Simulation summary

At the DFT (r2SCAN) level, B2 Fe2 Gd1 [I4/mmm] shows a field gradient Vzz (B) of 0.84 ×10²¹ V/m², a field gradient's asymmetry (B) of 0.00, a quadrupole coupling size (B) of 0.821 MHz and a highest NQR line (B) of 0.410 MHz.
At the r2SCAN+U level, B4 Ni1 O7 [Cmcm] shows a field gradient Vzz (Ni) of 9.41 ×10²¹ V/m², a field gradient's asymmetry (Ni) of 0.32, a quadrupole coupling size (Ni) of 36.9 MHz and a highest NQR line (Ni) of 18.7 MHz.
At the DFT (r2SCAN) level, Sc1 Y1 Zn4 [F-43m] shows a field gradient Vzz (Y) of 0.00 ×10²¹ V/m², a field gradient Vzz (Sc) of 0.00 ×10²¹ V/m², a field gradient Vzz (Zn) of 2.69 ×10²¹ V/m², a field gradient's asymmetry (Zn) of 0.00, a quadrupole coupling size (Zn) of 7.95 MHz and a highest NQR line (Zn) of 2.38 MHz.
At the DFT (r2SCAN) level, Co5 Ge1 La12 [Immm] shows a field gradient Vzz (Ge) of 3.82 ×10²¹ V/m², a field gradient's asymmetry (Ge) of 0.23, a quadrupole coupling size (Ge) of 18.1 MHz and a highest NQR line (Ge) of 3.00 MHz.
At the DFT (r2SCAN) level, Ag2 Al2 S3 Se1 [C2] shows a field gradient Vzz (Se) of -10.0 ×10²¹ V/m² and a field gradient's asymmetry (Se) of 0.93.
At the DFT (r2SCAN) level, Ca2 O8 Rh3 Sr1 [R3m] shows a field gradient Vzz (Sr) of -3.09 ×10²¹ V/m², a field gradient's asymmetry (Sr) of 0.00, a quadrupole coupling size (Sr) of 22.8 MHz, a highest NQR line (Sr) of 3.80 MHz, a field gradient Vzz (Rh) of 3.73 ×10²¹ V/m² and a field gradient's asymmetry (Rh) of 0.23.
According to DFT (r2SCAN), Al2 Cr1 Cu1 Pt2 Ti2 [P-4m2] has a field gradient Vzz (Ti) of -1.70 ×10²¹ V/m², a field gradient's asymmetry (Ti) of 0.89, a quadrupole coupling size (Ti) of 10.2 MHz, a highest NQR line (Ti) of 2.00 MHz, a field gradient Vzz (Cr) of -1.33 ×10²¹ V/m² and a field gradient's asymmetry (Cr) of 0.00.
According to DFT (r2SCAN), YPdB4 [I4/mmm] has a field gradient Vzz (Pd) of 3.86 ×10²¹ V/m², a field gradient's asymmetry (Pd) of 0.26, a quadrupole coupling size (Pd) of 61.6 MHz and a highest NQR line (Pd) of 18.2 MHz.
At the DFT (r2SCAN) level, C1 Ga1 Hf1 Ti2 [P4/mmm] shows a field gradient Vzz (Hf) of -51.9 ×10²¹ V/m², a field gradient's asymmetry (Hf) of 0.00, a quadrupole coupling size (Hf) of 4227 MHz, a highest NQR line (Hf) of 906 MHz, a field gradient Vzz (Ti) of -13.4 ×10²¹ V/m² and a field gradient's asymmetry (Ti) of 0.16.
According to DFT (r2SCAN), As2 Sb2 Sc5 [Cmce] has a field gradient Vzz (Sb) of -6.45 ×10²¹ V/m², a field gradient's asymmetry (Sb) of 0.68, a quadrupole coupling size (Sb) of 84.6 MHz, a highest NQR line (Sb) of 23.6 MHz, a field gradient Vzz (As) of -1.15 ×10²¹ V/m² and a field gradient's asymmetry (As) of 0.47.
At the DFT (r2SCAN) level, Au1 Cu1 Zn5 [Imma] shows a field gradient Vzz (Cu) of 1.15 ×10²¹ V/m², a quadrupole coupling size (Cu) of 6.14 MHz and a highest NQR line (Cu) of 3.07 MHz.
According to DFT (r2SCAN), Ce1 Co2 P2 [I4/mmm] has a field gradient Vzz (Co) of -2.88 ×10²¹ V/m², a field gradient's asymmetry (Co) of 0.10, a quadrupole coupling size (Co) of 29.3 MHz, a highest NQR line (Co) of 6.26 MHz, a field gradient Vzz (P) of 7.00 ×10²¹ V/m² and a field gradient's asymmetry (P) of 0.00.